compound & functional & minimum atom–atom distance between film and substrate [angstrom] & interface dipole Δ [eV] \\
\hline
Pm-3m ScAl3(100) on C2/c Y2SiO5(10-1) & r²SCAN+rVV10 & 1.83 & 1.55 \\